Y2Ge2O7 (yttrium pyrogermanate) [P-1] by r2SCAN shifted to the HSE06 gap → n(0) 1.84, high-frequency dielectric constant 3.37, refractive index at 589 nm 1.86, Δn (long-wavelength limit) 0.023, Δn(589 nm) 0.024, Abbe value 50; vs observed: Y2Ge2O7 (P41212): refractive index = 1.84
FeGa2P3O12 [C2] by r2SCAN+U shifted to the HSE06 gap → n(0) 1.63, high-frequency dielectric constant 2.66, refractive index at 589 nm 1.65, Δn (long-wavelength limit) 0.037, Δn(589 nm) 0.043, Abbe value 40